| Crystal | Symmetry | System | Method | Remark | Result |
|---|---|---|---|---|---|
| PtPd2Ni6 | C2/m | - | PBEsol+DMFT | - | electronic heat capacity coefficient γ 139.77 mJ/(mol K²) |
| Co3B2 | P4/mbm | pressure: 6 GPa | PBEsol+DMFT | - | electronic heat capacity coefficient γ 20.620 mJ/(mol K²) |
| Ti4Ni2As3 | Amm2 | - | r²SCAN+DMFT at 600 K with a fixed double counting | - | magnetic ions' share of the states at the poorer edge of the gap by DMFT, taken as 0 if there is no gap or a wide band sets it 0.00 %; electronic heat capacity coefficient by DMFT 14.67 mJ/(mol K²) |
| Ni3Sn2 with 5 of 12 Ni atoms replaced by Au and 4 of 8 Sn atoms by Zn | - | - | DFT (r2SCAN) | it fails the test of stability | volume change on forming from the elements -3.69 %; heat of formation -0.173 eV/atom; energy above competing phases 0.059 eV/atom |
| InTi4N3 | P63/mmc | - | r²SCAN+DMFT at 600 K with a fixed double counting | - | magnetic ions' share of the states at the poorer edge of the gap by DMFT, taken as 0 if there is no gap or a wide band sets it 0.00 %; electronic heat capacity coefficient by DMFT 4.72 mJ/(mol K²) |
| Rh6CoPt2 | - | (100)-oriented slab, around 11 Å in thickness, indices relative to the ordered structure's axes, outermost Rh exchanged for Ru | PBEsol+DMFT | - | electronic heat capacity coefficient γ 62.415 mJ/(mol K²) |
| SrMg2GaGe | I4mm | - | DFT (r2SCAN) | - | energy above hull 0.0 meV/atom; cohesive energy 2.87 eV/atom; states at Fermi level 0.26 per eV per atom; unenhanced Sommerfeld coefficient 3.00 mJ/(mol K²); density 3.93 g/cm³ |
| Mg2SrS3 | P-3m1 | - | DFT (PBEsol) | - | lowest optical phonon at the zone centre (negative if imaginary) 105.1 cm⁻¹; mean linear thermal expansion coefficient at 300 K 15.36 10⁻⁶/K; thermal expansion coefficient across the c axis at 300 K 15.66 10⁻⁶/K; thermal expansion coefficient along the c axis at 300 K 14.75 10⁻⁶/K; mean Grüneisen parameter at 300 K 1.647; heat capacity at constant pressure at 300 K 141.30 J/(mol K) |
| Ag5In2Ga2 | C2/m | - | DFT (r2SCAN) | - | energy above hull 61 meV/atom; cohesive energy 2.74 eV/atom; states at Fermi level 0.30 per eV per atom; unenhanced Sommerfeld coefficient 6.30 mJ/(mol K²); density 8.75 g/cm³ |
| K2Zn3AcF12 | R-3m | - | DFT (r2SCAN) | - | energy above hull 54 meV/atom; cohesive energy 4.10 eV/atom; states at Fermi level 0.43 per eV per atom; unenhanced Sommerfeld coefficient 18.4 mJ/(mol K²); density 4.52 g/cm³; formation energy with spin-orbit coupling -2.981 eV/atom |
| ErCoC | P42/mmc | uniaxially strained by +1.6% along [100], zero transverse strain | PBEsol+DMFT | - | electronic heat capacity coefficient γ 16.110 mJ/(mol K²) |
| TiRhCoTl | F-43m | - | PBEsol+DMFT | - | electronic heat capacity coefficient γ 28.736 mJ/(mol K²) |